Calculated properties

SrAg<sub>2</sub>Al intermetallic (#194) by r2SCAN => hull distance 35 meV atom⁻¹, atomisation energy per atom 3.04 eV atom⁻¹, density of states at the Fermi energy 0.46 per eV per atom, Sommerfeld parameter γ from the bare DOS at E<sub>F</sub> 4.36 mJ/(mol K²), mass per unit volume 5.57 g cm⁻³
titanium tungsten molybdenum boride Ti<sub>3</sub>WMo<sub>2</sub>B<sub>4</sub> (#38), double counting: fixed, bands: pbesol, kelvin: 600 by PBEsol+DMFT at 600 K with a fixed double counting => proportion of states on the magnetic ions at the poorer edge of the DMFT band gap, defined as 0 if the gap is absent or set by a broad band 0.00 %, electronic heat capacity coefficient by DMFT 6.32 mJ/(mol K²)
Sr<sub>2</sub>Ag<sub>2</sub>TeSeF<sub>2</sub> (#99) by r2SCAN => constant-volume heat capacity (Cv, 50 K) 84.8 J/(mol K), constant-volume heat capacity (Cv, 100 K) 144.8 J/(mol K), constant-volume heat capacity (Cv, 200 K) 181.6 J/(mol K), constant-volume heat capacity (Cv, 298 K) 191.2 J/(mol K), constant-volume heat capacity (Cv, 600 K) 197.6 J/(mol K), constant-volume heat capacity (Cv, 1000 K) 198.4 J/(mol K)
kröhnkite-type Na<sub>2</sub>Mn(SO<sub>4</sub>)<sub>2</sub>·2H<sub>2</sub>O by r2SCAN+U => vibrational entropy S<sub>vib</sub> at T = 50 K 28 J/(mol K), vibrational entropy S<sub>vib</sub> at T = 100 K 97 J/(mol K), vibrational entropy S<sub>vib</sub> at T = 200 K 222 J/(mol K), vibrational entropy S<sub>vib</sub> at T = 298 K 323 J/(mol K), vibrational entropy S<sub>vib</sub> at T = 600 K 555 J/(mol K), vibrational entropy S<sub>vib</sub> at T = 1000 K 758 J/(mol K)
Ta<sub>2</sub>Ru<sub>3</sub>Ga intermetallic (#65) by r2SCAN => hull distance 98 meV atom⁻¹, atomisation energy per atom 6.76 eV atom⁻¹, density of states at the Fermi energy 0.57 per eV per atom, Sommerfeld parameter γ from the bare DOS at E<sub>F</sub> 8.10 mJ/(mol K²), mass per unit volume 13.58 g cm⁻³, SOC-corrected formation energy -0.489 eV atom⁻¹
In4Se3S (P63mc) by r2SCAN+rVV10 => vibrational entropy S<sub>vib</sub> at T = 50 K 57.6 J/(mol K), vibrational entropy S<sub>vib</sub> at T = 100 K 132.8 J/(mol K), vibrational entropy S<sub>vib</sub> at T = 200 K 244.8 J/(mol K), vibrational entropy S<sub>vib</sub> at T = 298 K 319.2 J/(mol K), vibrational entropy S<sub>vib</sub> at T = 600 K 455.2 J/(mol K), vibrational entropy S<sub>vib</sub> at T = 1000 K 556.0 J/(mol K)
Sb<sub>2</sub>F<sub>13</sub> (#2) by r2SCAN+rVV10 => hull distance 50 meV atom⁻¹, atomisation energy per atom 3.06 eV atom⁻¹, density of states at the Fermi energy 0.52 per eV per atom, Sommerfeld parameter γ from the bare DOS at E<sub>F</sub> 18.4 mJ/(mol K²), mass per unit volume 3.94 g cm⁻³, SOC-corrected formation energy -1.913 eV atom⁻¹
NbIr<sub>3</sub> intermetallic (#166) by r2SCAN => linear CTE α<sub>avg</sub> (300 K) 6.247 ppm/°C, overall Grueneisen parameter (T = 300 K) 2.387, C<sub>P</sub>(T = 300 K) 97.24 J/(mol K), entropy S at T = 298.15 K 134.24 J/(mol K)
lanthanum gold oxide LaAuO<sub>2</sub> (#194) by r2SCAN => constant-volume heat capacity (Cv, 50 K) 30.8 J/(mol K), constant-volume heat capacity (Cv, 100 K) 50.4 J/(mol K), constant-volume heat capacity (Cv, 200 K) 74.0 J/(mol K), constant-volume heat capacity (Cv, 298 K) 85.2 J/(mol K), constant-volume heat capacity (Cv, 600 K) 95.6 J/(mol K), constant-volume heat capacity (Cv, 1000 K) 98.0 J/(mol K)
Zr<sub>6</sub>NbIn intermetallic (#200) by r2SCAN => hull distance 88 meV atom⁻¹, atomisation energy per atom 5.43 eV atom⁻¹, density of states at the Fermi energy 1.37 per eV per atom, Sommerfeld parameter γ from the bare DOS at E<sub>F</sub> 25.84 mJ/(mol K²), mass per unit volume 7.06 g cm⁻³
melt-quenched amorphous Ge<sub>18</sub>Sb<sub>45</sub>Se<sub>6</sub>S<sub>31</sub> (at.%) by r2SCAN+rVV10 (remark: a learned potential made the glass) => vibrational entropy S<sub>vib</sub> at 300 K 4.77 k_B per atom, zero-point energy 28.5 meV atom⁻¹
niobium molybdenum silicide NbMoSi (#62), at 15 GPa by PBEsol+DMFT => Sommerfeld coefficient 5.835 mJ/(mol K²)
Cs2IrI2Br4 (I4/mmm) by r2SCAN+rVV10 => hull distance 21 meV atom⁻¹, atomisation energy per atom 3.07 eV atom⁻¹, density of states at the Fermi energy 0.57 per eV per atom, Sommerfeld parameter γ from the bare DOS at E<sub>F</sub> 12.15 mJ/(mol K²), mass per unit volume 5.49 g cm⁻³, SOC-corrected formation energy -1.083 eV atom⁻¹
CaY<sub>2</sub>Co intermetallic (#123) by r2SCAN => hull distance 15 meV atom⁻¹, atomisation energy per atom 3.81 eV atom⁻¹, density of states at the Fermi energy 0.51 per eV per atom, Sommerfeld parameter γ from the bare DOS at E<sub>F</sub> 4.76 mJ/(mol K²), mass per unit volume 4.07 g cm⁻³
Cr<sub>2</sub>Pd<sub>6</sub>Cu intermetallic (#69) by r2SCAN => hull distance 10 meV atom⁻¹, atomisation energy per atom 4.08 eV atom⁻¹, density of states at the Fermi energy 0.76 per eV per atom, Sommerfeld parameter γ from the bare DOS at E<sub>F</sub> 16.11 mJ/(mol K²), mass per unit volume 10.38 g cm⁻³
cobalt nickel arsenide CoNiAs (#189) by PBEsol+DMFT => Sommerfeld coefficient 8.175 mJ/(mol K²)